DFT results

We ran PET-OMAD-S (machine-learned potential) on fluorite-type barium dichloride and found that its volume of the conventional unit cell is 380.6 Å³ and its number of formula units Z is 4. When Cd₂ZnTe₃ [#44] is calculated with PBE, the volume of the conventional unit cell (12 atoms) is 409.0 Å³. We ran r2SCAN on Ca₂Ag₁₂Ga₅ [#166] and found that its volume of the conventional unit cell (hexagonal axes) is 1074 Å³, its number of atoms in the cell is 57 and its volume per atom is 18.84 Å³. We ran PBEsol on V₃MoSi₂Ge₂ [#25] and found that its volume of the conventional unit cell (Z = 1) is 110.7 Å³. When Ni₅AuCu₄Bi₂ [#8] is calculated with PBEsol, the volume of the conventional unit cell (Z = 2) is 324.8 Å³ and the volume per atom is 13.53 Å³. When Li₂HgCl₃I [#1] is calculated with PET-OMat-S (machine-learned potential), the volume of the conventional unit cell (Z = 1) is 205.2 Å³ and the volume per atom is 29.31 Å³. We ran r2SCAN on Na₃Mg₂SbO₆ [#12] and found that its volume of the conventional unit cell (24 atoms) is 263.3 Å³. We ran r2SCAN on TlTiTe2 [P63/mmc] and found that its volume of the conventional unit cell is 234.4 Å³, its number of formula units Z is 2 and its volume per atom is 29.30 Å³. When zinc-blende boron monophosphide is calculated with vdW-DF3-opt2, the volume of the conventional unit cell (Z = 4) is 93.62 Å³. We ran r2SCAN on Sc₂MnCo₃ [#194] and found that its volume of the conventional unit cell (12 atoms) is 172.6 Å³ and its volume per atom is 14.38 Å³. We ran HSE06 on Y₂GeSi₂ [#71] and found that its volume of the conventional unit cell is 205.9 Å³ and its number of atoms in the cell is 10. When SrNpS2 [R-3m] is calculated with r2SCAN, the volume of the conventional unit cell (hexagonal axes, Z = 3) is 299.0 Å³ and the volume per atom is 24.92 Å³. We ran r2SCAN on AlRhO3 [R-3] and found that its volume of the conventional unit cell (hexagonal axes) is 288.6 Å³, its number of atoms in the cell is 30 and its volume per atom is 9.620 Å³. When wurtzite beryllium monosulfide [#186] is calculated with rVV10, the volume of the conventional unit cell is 58.40 Å³ and the number of atoms in the cell is 4. When YGaPbSi [#123] is calculated with r2SCAN+SOC, the volume of the conventional unit cell is 177.3 Å³ and the number of formula units Z is 2. When Pd₂₀Sn₁₃ [#5] is calculated with r2SCAN, the volume of the conventional unit cell (Z = 4) is 2321 Å³. When WMoIrCo [#47] is calculated with SevenNet-l3i5 (machine-learned potential), the volume of the conventional unit cell (4 atoms) is 57.00 Å³ and the volume per atom is 14.25 Å³. When Zn₂TeS [#115] is calculated with Stillinger-Weber (force field), the volume of the conventional unit cell is 96.92 Å³, the number of formula units Z is 1 and the volume per atom is 24.23 Å³. We ran SevenNet-0 (machine-learned potential) on AlGaSeSTe [#9] and found that its volume of the conventional unit cell is 572.6 Å³, its number of formula units Z is 4 and its volume per atom is 28.63 Å³. We ran r2SCAN on Cs₃InF₆ [#225] and found that its volume of the conventional unit cell is 920.4 Å³ and its number of formula units Z is 4. When MgAs₂ [#98] is calculated with PET-OMat-S (machine-learned potential), the volume of the conventional unit cell is 298.3 Å³, the number of formula units Z is 4 and the volume per atom is 24.86 Å³. When SrFe₃Ti₄O₁₂ [#204] is calculated with PBE+U, the volume of the conventional unit cell is 435.6 Å³ and the number of formula units Z is 2. We ran MACE-MPA-0 (machine-learned potential) on Al₂Ga₂P₃As [#42] and found that its volume of the conventional unit cell (32 atoms) is 686.5 Å³ and its volume per atom is 21.45 Å³. We ran r2SCAN+D4 on Na₂BaSi₄ [#46] and found that its volume of the conventional unit cell (Z = 8) is 1454 Å³ and its volume per atom is 25.96 Å³. When YOI (yttrium oxide iodide) [#129] is calculated with SevenNet-l3i5+D3(BJ) (machine-learned potential), the volume of the conventional unit cell is 140.3 Å³, the number of atoms in the cell is 6 and the volume per atom is 23.38 Å³. When NaGeH [#11] is calculated with r2SCAN, the volume of the conventional unit cell is 105.2 Å³, the number of atoms in the cell is 6 and the volume per atom is 17.53 Å³. When Ti₂Nb₃CrN₆ [#156] is calculated with PBEsol, the volume of the conventional unit cell is 116.9 Å³ and the number of formula units Z is 1. We ran optB86b-vdW on BaZn [#166] and found that its volume of the conventional unit cell (hexagonal axes, 12 atoms) is 450.5 Å³. When GaAs [I4mm] is calculated with GAM, the volume of the conventional unit cell is 89.61 Å³ and the number of atoms in the cell is 4. When Ta₇Pd₆ [#166] is calculated with EAM (force field), the volume of the conventional unit cell (hexagonal axes, 39 atoms) is 679.7 Å³. We ran LDA on zinc-blende CuCl [F-43m] and found that its volume of the conventional unit cell (Z = 4) is 145.1 Å³. When LiAuSn₂ [#164] is calculated with r2SCAN, the volume of the conventional unit cell is 90.54 Å³ and the number of atoms in the cell is 4.